Calculated properties

Crystal, Space group, Theory, Result
BaAlF6, R-3m, r²SCAN, unscreened Drude plasma frequency ħω_p 0.68 eV; minimum unscreened plasma energy over polarizations 0.41 eV; ħω of the lowest plasmon 1.59 eV; width of the transparency window above the plasmon 9.16 eV; opaque-surface solar absorptance α_sol 84 %; daylight transmittance of a 10 nm film 99 %
NbIr3Ga2, P4/mmm, r²SCAN, unscreened Drude plasma frequency ħω_p 6.09 eV; minimum unscreened plasma energy over polarizations 6.00 eV; ħω of the lowest plasmon 22.78 eV; opaque-surface solar absorptance α_sol 44 %; daylight transmittance of a 10 nm film 19 %; hyperbolic bandwidth 0.00 eV
Sc4NiIn12, Im-3m, r²SCAN, unscreened Drude plasma frequency ħω_p 3.07 eV; ħω of the lowest plasmon 12.20 eV; plasmonic FOM (−Re ε/Im ε) at 633 nm 0.27; opaque-surface solar absorptance α_sol 34 %; daylight transmittance of a 10 nm film 17 %; mean interband ε″ (800–2500 nm) 58
MgMnAu2, P4/mmm, r²SCAN, unscreened Drude plasma frequency ħω_p 6.32 eV; minimum unscreened plasma energy over polarizations 6.21 eV; plasmonic FOM (−Re ε/Im ε) at 633 nm 0.33; opaque-surface solar absorptance α_sol 29 %; daylight transmittance of a 10 nm film 23 %; hyperbolic bandwidth 0.00 eV
Ga3Sn, I4/mmm, r²SCAN, unscreened Drude plasma frequency ħω_p 11.20 eV; ħω of the lowest plasmon 13.49 eV; plasmonic FOM (−Re ε/Im ε) at 633 nm 1.6; opaque-surface solar absorptance α_sol 11 %; daylight transmittance of a 10 nm film 8 %; hyperbolic bandwidth 0.00 eV
PdAsSe4, P2/m, r2SCAN+rVV10, unscreened Drude plasma frequency ħω_p 2.68 eV; minimum unscreened plasma energy over polarizations 2.49 eV; ħω of the lowest plasmon 19.87 eV; opaque-surface solar absorptance α_sol 54 %; daylight transmittance of a 10 nm film 24 %; hyperbolic bandwidth 0.00 eV
In2BiTe, R-3m, r2SCAN+rVV10, unscreened Drude plasma frequency ħω_p 6.00 eV; ħω of the lowest plasmon 13.63 eV; plasmonic FOM (−Re ε/Im ε) at 633 nm 0.03; opaque-surface solar absorptance α_sol 36 %; daylight transmittance of a 10 nm film 14 %; hyperbolic bandwidth 0.00 eV
La4Pd3Al, Pmm2, r²SCAN, unscreened Drude plasma frequency ħω_p 2.86 eV; minimum unscreened plasma energy over polarizations 2.01 eV; ħω of the lowest plasmon 11.25 eV; plasmonic FOM (−Re ε/Im ε) at 633 nm 0.25; opaque-surface solar absorptance α_sol 42 %; daylight transmittance of a 10 nm film 33 %
Ag6Ga3Al2, R-3m, r²SCAN, unscreened Drude plasma frequency ħω_p 7.82 eV; minimum unscreened plasma energy over polarizations 6.37 eV; ħω of the lowest plasmon 9.80 eV; plasmonic FOM (−Re ε/Im ε) at 633 nm 1.2; opaque-surface solar absorptance α_sol 18 %; daylight transmittance of a 10 nm film 20 %
Y2CdGe2, P4/mbm, r²SCAN, unscreened Drude plasma frequency ħω_p 2.93 eV; minimum unscreened plasma energy over polarizations 2.70 eV; ħω of the lowest plasmon 14.57 eV; opaque-surface solar absorptance α_sol 51 %; daylight transmittance of a 10 nm film 21 %; hyperbolic bandwidth 0.00 eV
BaPdAgIn, R3m, r²SCAN, unscreened Drude plasma frequency ħω_p 4.92 eV; minimum unscreened plasma energy over polarizations 2.41 eV; ħω of the lowest plasmon 8.01 eV; plasmonic FOM (−Re ε/Im ε) at 633 nm 0.67; opaque-surface solar absorptance α_sol 38 %; daylight transmittance of a 10 nm film 53 %
Hf2CrIn, P4/mmm, r²SCAN, unscreened Drude plasma frequency ħω_p 3.20 eV; minimum unscreened plasma energy over polarizations 1.90 eV; ħω of the lowest plasmon 15.68 eV; opaque-surface solar absorptance α_sol 48 %; daylight transmittance of a 10 nm film 18 %; hyperbolic bandwidth 0.00 eV
MgPtCuZn, F-43m, r²SCAN, unscreened Drude plasma frequency ħω_p 8.16 eV; ħω of the lowest plasmon 13.29 eV; plasmonic FOM (−Re ε/Im ε) at 633 nm 3.4; opaque-surface solar absorptance α_sol 20 %; daylight transmittance of a 10 nm film 52 %; mean interband ε″ (800–2500 nm) 29
Rh7Bi4S4, C2/m, r²SCAN, unscreened Drude plasma frequency ħω_p 2.22 eV; minimum unscreened plasma energy over polarizations 1.95 eV; ħω of the lowest plasmon 20.22 eV; opaque-surface solar absorptance α_sol 46 %; daylight transmittance of a 10 nm film 24 %; hyperbolic bandwidth 0.00 eV
GaAl4, I4/mmm, r²SCAN, unscreened Drude plasma frequency ħω_p 11.66 eV; minimum unscreened plasma energy over polarizations 11.50 eV; ħω of the lowest plasmon 15.30 eV; plasmonic FOM (−Re ε/Im ε) at 633 nm 1.8; opaque-surface solar absorptance α_sol 9 %; daylight transmittance of a 10 nm film 7 %
Sc3PuS4, R-3m, r²SCAN, unscreened Drude plasma frequency ħω_p 3.82 eV; minimum unscreened plasma energy over polarizations 2.39 eV; ħω of the lowest plasmon 18.51 eV; plasmonic FOM (−Re ε/Im ε) at 633 nm 1.0; opaque-surface solar absorptance α_sol 39 %; daylight transmittance of a 10 nm film 61 %